First-principles data

SnSi9 in Imm2, orthorhombic | PBEsol | a-axis lattice constant: 3.912 angstrom | lattice parameter b: 19.59 angstrom | lattice constant c: 5.543 angstrom | mass density: 2.904 g/cm3 | average nearest-neighbor distance: 2.370 angstrom
HfZrTiRuN4 in P2/m, 1 + 1 superlattice | LDA | DOS near EF (about ±0.4 eV): 0.619 states/eV per atom
Ag2I2Cl5 in C2/m, monoclinic | r²SCAN+rVV10 | imaginary dielectric function ε2 (interband only) at 0.5 eV: 0.00 | imaginary dielectric function ε2 (interband only) at 0.75 eV: 0.65 | imaginary dielectric function ε2 (interband only) at 1 eV: 2.4 | imaginary dielectric function ε2 (interband only) at 1.25 eV: 1.4 | imaginary dielectric function ε2 (interband only) at 1.5 eV: 1.5 | imaginary dielectric function ε2 (interband only) at 2 eV: 3.2
CrCm2SbO7 in Imma | r²SCAN+U | energy above the hull (EAH): 2 meV/atom | mass density: 9.24 g/cm3 | net magnetic moment: 3 μB per formula unit | heat of formation with spin-orbit effects included: -2.781 eV/atom
Pb2YPaS6 in R3, rhombohedral | HSE06 | calculated E_gap: 2.65 eV
α-Ga2O3, temperature: 300 K | r2SCAN | median mean free path of heat-carrying phonons: 61 nm | median velocity of the phonons responsible for heat conduction: 3.9 km s⁻¹ | median lifetime of heat-carrying phonons: 12 ps
CrTeSe4 in P2/m, monoclinic | r²SCAN+rVV10 | stiffness coefficient c11: 27.1 GPa | stiffness coefficient c12: 19.3 GPa | stiffness coefficient c13: 26.6 GPa | stiffness coefficient c22: 105 GPa | stiffness coefficient c23: 27.4 GPa | stiffness coefficient c33: 122 GPa
Ir4Cd3Si in I4/mmm, tetragonal | PBEsol | single-crystal elastic constant C33: 232.8 GPa | single-crystal elastic constant C44: 43.10 GPa | Hill-averaged Poisson ratio: 0.389 | vL (polycrystal): 4.216 km s⁻¹ | polycrystalline shear wave velocity: 1.795 km s⁻¹ | Debye temperature from elastic wave velocities: 243.2 K
Rb2KLuCl6 in Fm-3m, cubic | r²SCAN + spin-orbit coupling | hole-band spin splitting: 0.00 meV | coefficient α of the SOC-induced valence-band spin splitting: 0.00 eV Å | spin splitting of the conduction band: 0.00 meV | spin-splitting coefficient α for conduction electrons: 0.00 eV Å
RaGdF5 in C2/c, monoclinic | r2SCAN | number of 5d electrons per gadolinium atom in filled states: 1.0 | occupied Gd 5d band centre relative to the VBM: -2.15 eV | number of 4f electrons per gadolinium atom in filled states: 7.1 | occupied Gd 4f band centre relative to the VBM: -0.68 eV | number of 2p electrons per fluorine atom in filled states: 5.7 | occupied F 2p band centre relative to the VBM: -1.35 eV
Ru(Se2O5)(SeO4) in Cc | r2SCAN | shortest Se–O bond length: 1.59 angstrom | shortest Ru–O bond length: 1.93 angstrom
delafossite CuAlO2 in R-3m, rhombohedral, Ge substitutional on Cu (Ge(Cu)), 1 of 7 replaced | r2SCAN | a-axis lattice constant: 2.839 angstrom | lattice constant c: 17.23 angstrom | average of the 2 shortest interatomic distances from the doping site: 2.053 angstrom | relative change in volume per atom: 1.255 %
AuSn4Sb2 in C2/m, monoclinic | r²SCAN+rVV10 | mean Bader atomic volume of gold: 27.1 Å^3 | mean Bader atomic volume of tin: 26.8 Å^3 | mean Bader atomic volume of antimony: 33.0 Å^3
Dy4FeGa12 in Im-3m, cubic | r2SCAN | mean net atomic charge of Dy from Bader analysis: 1.42 e | mean net atomic charge of Fe from Bader analysis: -0.09 e | mean net atomic charge of Ga from Bader analysis: -0.46 e
PtNO2F6 in Cmmm, orthorhombic, pressure: 3 GPa | TM | DOS near EF (about ±0.2 eV): 0.574 states/eV per atom | spin polarization near the Fermi level: -81.15 % | largest single-site spin moment (m_max): 0.464 μ_B
Li2PaNpO6 in R-3 | r2SCAN | E_VBM − E_VBM(opposite spin): 1.84 eV | onset of opposite-spin states above the bottom of the conduction band: 0.48 eV